Crystal  Symmetry  Functional  Remark  Computed least direct gap [eV]
BaDy2MnO5  Pnma  HSE  4f levels left out  2.88